[PBEsol] Y5Si2O12 (C2/m): lowest optical phonon at the zone centre (negative if imaginary) = 137.5 cm⁻¹
[r2SCAN] ScMoB4 (Immm, no. 71): plasma frequency = 5.50 eV, rms Fermi velocity = 5.69 ×10⁵ m/s, resistivity times mean free path = 10.3 ×10⁻¹⁶ Ω m², lowest plasma frequency = 4.41 eV, highest plasma frequency = 6.07 eV, resistivity times mean free path along best axis = 8.82 ×10⁻¹⁶ Ω m²
[r2SCAN and r2SCAN+rVV10] AsOF (Cc, no. 9) (remark: signs depend on the cell's orientation): ions' part of the Pockels coefficient (r11) = -4.67 pm/V, ions' part of the Pockels coefficient (r62) = 1.25 pm/V, ions' part of the Pockels coefficient (r33) = 0.98 pm/V, ions' part of the Pockels coefficient (r53) = -0.69 pm/V, ions' part of the Pockels coefficient (r23) = -1.15 pm/V, ions' part of the Pockels coefficient (r42) = -0.49 pm/V
[r2SCAN] FeCo (Cmmm, no. 65): mean Bader basin volume (Fe) = 11.1 Å³, mean Bader basin volume (Co) = 11.7 Å³
[r2SCAN+SOC] NbAuAl (I4mm, no. 107): density of states within about 0.2 eV of the Fermi level = 0.545 states/eV per atom, mean Fermi velocity = 3.872 10⁵ m/s
[r2SCAN] La8ZnIn2 (C2/m, no. 12): electrons per atom (filled shells, In 5s) = 1.1, band centre from the Fermi level (filled shells, In 5s) = -5.38 eV, electrons per atom (filled shells, In 5p) = 2.1, band centre from the Fermi level (filled shells, In 5p) = -1.40 eV
[r2SCAN+rVV10] MgCdZn2S4 (I-42m, no. 121), neutral vacancy on the Cd sublattice, μ_Cd at the Cd-rich limit: formation energy = 4.4 eV
[LDA] orthorhombic potassium aluminate, -1.6% equibiaxial strain in (001): electron effective mass = 0.44 electron masses
[r2SCAN+rVV10 with HSE06 band edges] orthorhombic Ag3AsS4(110)/rhombohedral ScAlCO(01-12) heterostructure: valence offset (film less substrate) = -1.01 eV, conduction offset (film less substrate) = -0.59 eV
[r2SCAN] Gd2CoSn4 (Amm2, no. 38), Sn-119 Moessbauer spectrometry: mean isomer shift against CaSnO3 or SnO2 = 1.98 mm/s
[r2SCAN+U] Ba2Fe6O11 (Pnnm, no. 58): bulk modulus = 99 GPa
[r2SCAN+DMFT at 600 K with a fixed double counting] TiV3Ru8SnGe3 (Pm-3m), double counting: fixed, bands: r2scan, kelvin: 600: magnetic ions' share of the states at the poorer edge of the gap by DMFT, taken as 0 if there is no gap or a wide band sets it = 0.00 %
[r2SCAN+rVV10] R-3m KLaTe2(10-14) on Fm-3m MgO(100): work of separation = 0.415 J/m², shortest distance across = 2.46 Å, interface dipole = 0.714 eV
[r2SCAN] LiInGeO4 (Pnma, no. 62): electrons per atom (filled shells, In 5s) = 0.5, band centre from the valence band top (filled shells, In 5s) = -4.72 eV, electrons per atom (filled shells, In 5p) = 0.7, band centre from the valence band top (filled shells, In 5p) = -3.05 eV, electrons per atom (filled shells, Ge 4s) = 0.6, band centre from the valence band top (filled shells, Ge 4s) = -6.45 eV
[r2SCAN] La8RuAu5 (I-4, no. 82): resistivity times mean free path along worst axis = 34.0 ×10⁻¹⁶ Ω m²
[HSE06] zincblende indium phosphide, Mn diffusing interstitially, doubly positive, unpaired electrons: 5: migration barrier (in all three dimensions) = 0.98 eV